Computed values

Q: What does r2SCAN give for anti-K2NiF4-type Ca₄P₂O?
A: The mass density is 2.61 g/cm³, the E_hull (compound itself excluded from the hull) is -34 meV/atom and the cohesion energy is 4.47 eV/atom.

Task: estimate the r²SCAN+rVV10 result for Rb₂NaBAs₂ [#12].
Answer: DOS-weighted average of E − E_VBM over occupied As 4p states -1.70 eV

Task: estimate the r²SCAN+D3(BJ) result for C₂₀H₈Cl₄N₂ [#14].
Answer: cell length b 12.05 Å, unit cell dimension c 17.05 Å, mass density 1.756 g/cm³, mean nearest-neighbor separation 1.274 Å, conventional unit-cell parameter β 97.79 deg and minimum first-shell distance around Cl 1.719 Å

Q: What does r2SCAN give for the strontium nickel platinum germanide SrNiPtGe₂ [#119]?
A: The volume per atom is 19 Å³ per atom.